At the r2SCAN+U level, sodium uranate(V) (Pnma) shows an rms vibrational amplitude of sodium along a single axis at T = 0 K of 0.070 Å, an rms vibrational amplitude of uranium along a single axis at T = 0 K of 0.025 Å and an rms vibrational amplitude of oxygen along a single axis at T = 0 K of 0.063 Å.